Computed values

Task: estimate the r²SCAN result for Zr4Zn2O (C2/m).
Answer: net spin moment 0.00 μB per atom